Simulation summary

At the PBEsol level, Pb2Sn2S3Se [Cm] shows a unit cell volume of 405.1 Å³ and a number of formula units Z of 2.

At the HSE06 level, ZrSnS3 [Pnma] shows a cell volume of 507.2 Å³, a number of atoms in the cell of 20 and a volume per atom of 25.36 Å³.

At the PBEsol level, Pt3CuAl2 [P3m1] shows a cell volume (Z = 1) of 86.95 Å³ and a volume per atom of 14.49 Å³.

At the PBE level, LuNiP [Pnma] shows a unit-cell volume (12 atoms) of 183.6 Å³.

According to r2SCAN+rVV10, SrTeSe2 [P1] has a cell volume V of 237.2 Å³ and a number of formula units Z of 2.

According to HSE06, Cs2PbZn2S4 [C2/m] has a cell volume V (Z = 2) of 507.0 Å³.

At the r2SCAN level, KMg4P3 [R-3m] shows a volume of the conventional unit cell (hexagonal axes) of 558.0 Å³ and a number of atoms in the cell of 24.

At the rev-vdW-DF2 level, orthorhombic GeTe shows a unit-cell volume of 216.3 Å³ and a number of atoms in the cell of 8.